Computed values

- omega-Ta in P6/mmm: RPBE conventional cell volume 57.00 Å³, number of atoms in the cell 3
- aluminum arsenide: PET-OMat-S (machine-learned potential) conventional cell volume 188.4 Å³, number of formula units Z 4